We ran r2SCAN meta-GGA on MgZn2O3 (Cc) and found that its phonon frequency ω of the mode with the highest Raman intensity is 160 cm⁻¹, its strongest Raman peak area as % of total spectral area is 12, its absolute Raman scattering efficiency of the strongest line is 3.7 ×10⁻⁹ per cm per sr, its total Raman efficiency S_tot is 32 ×10⁻⁹ per cm per sr and its average electronic dielectric constant is 3.69.
We ran r2SCAN+U and r2SCAN on BaNiTeO6 (P312) and found that its phonon frequency ω of the mode with the highest Raman intensity is 604 cm⁻¹, its strongest Raman peak area as % of total spectral area is 42, its absolute Raman scattering efficiency of the strongest line is 1500 ×10⁻⁹ per cm per sr, its total Raman efficiency S_tot is 3700 ×10⁻⁹ per cm per sr and its average electronic dielectric constant is 4.67.
We ran r2SCAN meta-GGA on BaNb2O3(PO4)2 (R-3c) and found that its phonon frequency ω of the mode with the highest Raman intensity is 318 cm⁻¹, its strongest Raman peak area as % of total spectral area is 20, its absolute Raman scattering efficiency of the strongest line is 230 ×10⁻⁹ per cm per sr, its total Raman efficiency S_tot is 1200 ×10⁻⁹ per cm per sr and its average electronic dielectric constant is 3.80.
We ran r2SCAN+rVV10 and r2SCAN on Sr2CdAs2 (Cmc21) and found that its phonon frequency ω of the mode with the highest Raman intensity is 143 cm⁻¹, its strongest Raman peak area as % of total spectral area is 24, its absolute Raman scattering efficiency of the strongest line is 790 ×10⁻⁹ per cm per sr, its total Raman efficiency S_tot is 3200 ×10⁻⁹ per cm per sr and its average electronic dielectric constant is 8.82.